| crystal | space group | functional | result |
|---|---|---|---|
| Mo2CoNiSi2 | R-3m | PET-OMat-S (machine-learned potential) | unit-cell volume (hexagonal axes, 18 atoms) 263.9 Å³ |
| PdCd₃RbO₅ | #10 | r²SCAN | conventional cell volume 274.0 Å³; number of formula units Z 2; volume per atom 13.70 Å³ |
| AuSr₄NaS₄ | #63 | r²SCAN | cell volume (40 atoms) 1077 Å³ |
| InTeI | #31 | r2SCAN+rVV10 | unit cell volume 234.8 Å³; number of formula units Z 2 |
| Tl₄O₄C | #8 | r²SCAN | cell volume V 395.3 Å³; number of atoms in the cell 18 |
| NbRuO₄ | #109 | r²SCAN | unit cell volume 268.1 Å³; number of formula units Z 4 |
| GaFe₄Ge₃ | #146 | SevenNet-l3i5 (machine-learned potential) | volume of the conventional unit cell (hexagonal axes, 24 atoms) 309.8 Å³ |
| PmAg3Te3 | R-3 | r²SCAN | unit cell volume (hexagonal axes) 1194 Å³; number of atoms in the cell 42 |